crystal  space group  functional  result
W4Mo3  I4mm  DFT (PBEsol)  cell volume 222.7 Å³; number of atoms in the cell 14; volume per atom 15.91 Å³
Sr3Au2Sn2  C2/m  r²SCAN+D3(BJ)-ATM  cell volume 425.0 Å³; number of formula units Z 2
La2Rh5Ga2Sn  P4/mbm  DFT (r2SCAN)  cell volume 361.8 Å³; number of atoms in the cell 20
CdHfO2Se  P4/mmm  PET-OMat-S (machine-learned potential)  cell volume 91.67 Å³; number of formula units Z 1; volume per atom 18.33 Å³
YSc3Al2N6  P2/m  SevenNet-0+D3(BJ) (machine-learned potential)  cell volume (Z = 1) 131.5 Å³; volume per atom 10.96 Å³
SrFe2O5  C2/c  r²SCAN+U  cell volume 398.1 Å³; number of atoms in the cell 32
Sc2AlN3  Immm  DFT (PBEsol)  cell volume 123.9 Å³; number of atoms in the cell 12
rock-salt hafnium nitride  Fm-3m  DFT (r2SCAN)  cell volume 92.67 Å³; number of atoms in the cell 8
ScLaAl2Si2  P-3m1  LAK  cell volume (Z = 1) 124.0 Å³
Zr12C6As2PSe3  P-62m  r²SCAN+SOC  cell volume (Z = 1) 393.2 Å³
In3Se2S  Cm  PBE+D3(BJ)  cell volume 672.6 Å³; number of atoms in the cell 24
Zr5S4  I4/m  DFT (r2SCAN)  cell volume (Z = 2) 370.1 Å³
Ta3In  Pm-3n  vdW-DF3-opt2  cell volume 147.2 Å³; number of atoms in the cell 8; volume per atom 18.41 Å³
RhPdBe2  Cmmm  DFT (r2SCAN)  cell volume 172.6 Å³; number of formula units Z 4
hexagonal gallium(II) sulfide  -  DFT (LDA)  cell volume (Z = 4) 165.8 Å³
iseite (Mn2Mo3O8)  -  rev-vdW-DF2  cell volume 295.4 Å³; number of atoms in the cell 26; volume per atom 11.36 Å³
lanthanum trihydride (LaH3)  P6_3/mmc  hybrid DFT (HSE06)  cell volume (8 atoms) 97.55 Å³
Au2AlSn  R-3m  DFT (r2SCAN)  cell volume (hexagonal axes, 12 atoms) 235.1 Å³; volume per atom 19.59 Å³
potassium germanium iodide (KGeI3)  Pm-3m  PET-OMat-S (machine-learned potential)  cell volume (5 atoms) 211.3 Å³
Na2Co3Ni9Ge4As3  P-6  DFT (PBEsol)  cell volume 272.2 Å³; number of atoms in the cell 21
AuCuIn2Te4  I-42m  B3LYP  cell volume (Z = 2) 539.2 Å³; volume per atom 33.70 Å³
V4CuNi3  Fmm2  SevenNet-l3i5 (machine-learned potential)  cell volume 379.9 Å³; number of atoms in the cell 32
Cd4SnSe2Te3  R3m  PET-OMAD-S (machine-learned potential)  cell volume (hexagonal axes) 771.2 Å³; number of atoms in the cell 30
CoNi3Cu2  P3m1  MACE-MPA-0 (machine-learned potential)  cell volume 67.65 Å³; number of formula units Z 1
titanium aluminide (TiAl)  Cmmm  rev-vdW-DF2  cell volume (4 atoms) 64.46 Å³; volume per atom 16.12 Å³
Ag2MgGeTe4  I-4  r²SCAN+rVV10  cell volume 502.4 Å³; number of formula units Z 2
Ni5In3Sn2  Cmcm  DFT (r2SCAN)  cell volume (Z = 4) 637.2 Å³
Sn5Te6  R-3m  r²SCAN+rVV10  cell volume (hexagonal axes, 33 atoms) 1050 Å³
RhGa8  C2/m  DFT (r2SCAN)  cell volume 617.0 Å³; number of formula units Z 4; volume per atom 17.14 Å³
Ga3AlAs4  Amm2  DFT (r2SCAN)  cell volume (16 atoms) 364.6 Å³; volume per atom 22.79 Å³
RhPt3  P4/nmm  PET-OMat-S (machine-learned potential)  cell volume (8 atoms) 121.8 Å³
NaScTi15O32  Pmm2  B3LYP  cell volume (Z = 1) 733.5 Å³